Computed values

1. lanthanum lutetium oxide [R-3]: WC conventional cell volume (hexagonal axes, Z = 6) 459.1 Å³, volume per atom 15.30 Å³
2. HfTa3O6 [R-3]: DFT-PBE conventional cell volume (hexagonal axes, 60 atoms) 852.0 Å³
3. ScPdCuGe2 [I-4m2]: DFT-r2SCAN conventional cell volume 164.1 Å³, number of formula units Z 2, volume per atom 16.41 Å³
4. yttrium gallium aluminum nitride YGa24Al7N32 [P1]: r²SCANh conventional cell volume 720.0 Å³, number of atoms in the cell 64
5. YCu5S4 [P21/c]: r²SCAN+rVV10 conventional cell volume 666.0 Å³, number of atoms in the cell 40
6. ScFe2 [Fd-3m]: DFT-r2SCAN conventional cell volume (24 atoms) 349.0 Å³
7. V2Si2O9 [P3m1]: DFT-r2SCAN conventional cell volume 233.7 Å³, number of atoms in the cell 13
8. rubidium sodium manganese phosphide RbNaMn2P2 [P4mm]: DFT-r2SCAN conventional cell volume 138.5 Å³, number of formula units Z 1, volume per atom 23.08 Å³
9. cadmium copper phosphide CdCuP [P6_3/mmc]: PET-OMat-S (machine-learned potential) conventional cell volume (6 atoms) 104.1 Å³
10. caesium tellurite [P-3]: DFT-r2SCAN conventional cell volume 319.7 Å³, number of atoms in the cell 12
11. rubidium silver magnesium chloride Rb3AgMg2Cl8 [P-3m1]: r²SCAN+rVV10 conventional cell volume (Z = 1) 408.7 Å³
12. WMo3S4Se4 [P3m1]: GFN1-xTB (tight binding) (remark: doubtful: it relaxed to a cell whose proportions differ from the given one's by over 8%) conventional cell volume 222.9 Å³, number of formula units Z 1, volume per atom 18.57 Å³
13. titanium bismuth phosphide Ti6Bi2P [P-62m]: DFT-PBEsol conventional cell volume (9 atoms) 159.3 Å³, volume per atom 17.70 Å³
14. Zr4MgGeC2 [P-6m2]: DFT-PBE conventional cell volume 142.5 Å³, number of formula units Z 1, volume per atom 17.81 Å³
15. In3PSb2 [P3m1]: DFT-PBE conventional cell volume (Z = 1) 199.9 Å³, volume per atom 33.31 Å³
16. Sr3Ga2SnGe [Imm2]: SevenNet-l3i5 (machine-learned potential) conventional cell volume 418.2 Å³, number of atoms in the cell 14, volume per atom 29.87 Å³